Crystal; Method; Remark; Surface stress change Δτ [N/m]
CH3/SiH3-functionalized Si(111) surface (coverages of ⅔ and ⅓, respectively) at a strain of +1.2%; LDA; counted from the hydrogen-terminated face; -0.158